DFT results

the learned potential PET-OMATPES, at its own relaxed structure and not DFT's run on monoclinic HfNi2N in P21/c finished: MLIP-relaxed volume = 11.28 Å³ per atom, ML-potential energy of formation for structures optimised with the same potential = -0.936 eV atom⁻¹, MLIP energy above competing phases (MLIP-relaxed structures) = 51 meV/atom